1. rock-salt SnSe: SevenNet-l3i5 (machine-learned potential) conventional cell volume (8 atoms) 222.6 Å³
2. PtPdGe2 [Pmn2_1, orthorhombic]: MACE-MPA-0 (machine-learned potential) unit cell volume (8 atoms) 133.1 Å³
3. HfZr2In3 [Cmmm]: r2SCAN unit cell volume 260.8 Å³, number of formula units Z 2, volume per atom 21.73 Å³
4. Al3Ag [Pm-3m, cubic]: PBE cell volume V (4 atoms) 67.78 Å³
5. Sr5InAl5 [P-6m2, hexagonal]: r2SCAN conventional cell volume (Z = 1) 322.0 Å³
6. Ca2HfBiO6 [R3, rhombohedral]: r2SCAN unit cell volume (hexagonal axes, Z = 3) 419.7 Å³
7. TiNbN2 [P4/mmm, tetragonal]: rev-vdW-DF2 unit cell volume (Z = 1) 40.95 Å³
8. CSi2Ge2 [Cm]: HSE06 unit cell volume 334.2 Å³, number of formula units Z 4
9. Ba4Ga(CN2)N3 [P2_1/c, monoclinic]: r2SCAN unit cell volume 868.1 Å³, number of atoms in the cell 44
10. ScRuAl [Cmcm, orthorhombic]: r2SCAN unit-cell volume 398.4 Å³, number of formula units Z 8, volume per atom 16.60 Å³
11. Sr2HfTaO6 [P4/mmm]: SevenNet-0 (machine-learned potential) cell volume V (10 atoms) 138.5 Å³
12. Ti2MnB6 [R-3m, rhombohedral]: MACE-MPA-0 (machine-learned potential) unit-cell volume (hexagonal axes, Z = 3) 220.1 Å³
13. GaTaS2Se2 [P2/m]: PBE+D3(BJ) cell volume V 128.1 Å³, number of atoms in the cell 6
14. NiCo2Al3 [P-3m1, trigonal]: EAM (force field) unit cell volume 78.86 Å³, number of formula units Z 1
15. VMnCo3Sn [C2/m, monoclinic]: r2SCAN volume of the unit cell (24 atoms) 313.2 Å³
16. Sc2Ni2Sn [Immm, orthorhombic]: PBEsol conventional cell volume (10 atoms) 167.3 Å³
17. Na5Li3O4 [P-42m, tetragonal]: vdW-DF3-opt2 conventional cell volume 133.3 Å³, number of formula units Z 1, volume per atom 11.11 Å³
18. CuMnO2 [C2/m]: r2SCAN unit cell volume 91.60 Å³, number of atoms in the cell 8, volume per atom 11.45 Å³
19. ScPtAl2 [Cmcm, orthorhombic]: r2SCAN unit-cell volume 276.6 Å³, number of atoms in the cell 16, volume per atom 17.29 Å³
20. CaHg2Sb2 [I4/mmm]: LDA (remark: doubtful: it relaxed to a cell whose proportions differ from the given one's by over 8%) unit cell volume (10 atoms) 265.1 Å³, volume per atom 26.51 Å³
21. Dy2O2Te [I4/mmm, tetragonal]: r2SCAN unit cell volume 190.3 Å³, number of atoms in the cell 10, volume per atom 19.03 Å³
22. cubic Na2S: PBEsol volume of the unit cell 275.8 Å³, number of atoms in the cell 12
23. Ba3In2Bi2Sb2 [Cm, monoclinic]: MACE-MPA-0 (machine-learned potential) cell volume 686.6 Å³, number of atoms in the cell 18
24. Y2Pt4MgGa [P-3m1, trigonal]: PET-OMat-S (machine-learned potential) unit-cell volume 154.9 Å³, number of atoms in the cell 8, volume per atom 19.36 Å³
25. TiWCoPt [Pmmm, orthorhombic]: r2SCAN conventional cell volume 55.97 Å³, number of atoms in the cell 4
26. CdGa32Al3N36 [P3, trigonal]: r2SCAN volume of the conventional unit cell (72 atoms) 820.8 Å³
27. RbNaLi3Br5 [P2_1, monoclinic]: PBE unit cell volume 630.4 Å³, number of formula units Z 2, volume per atom 31.52 Å³
28. Ti3SiC2 [P6_3/mmc, hexagonal]: optB88-vdW unit-cell volume (12 atoms) 145.1 Å³, volume per atom 12.09 Å³
29. Nd4V5Si4O22 [P-1, triclinic]: r2SCAN+U unit cell volume (Z = 1) 407.4 Å³
30. Mg2SnPBr3 [P4/mmm, tetragonal]: SCAN unit-cell volume (Z = 1) 178.4 Å³
31. NiAg2Cu3 [P2/m, monoclinic]: BLYP volume of the unit cell 86.72 Å³, number of atoms in the cell 6
32. CaZrNi6Si4 [P6/mmm, hexagonal]: PBE unit cell volume (12 atoms) 163.9 Å³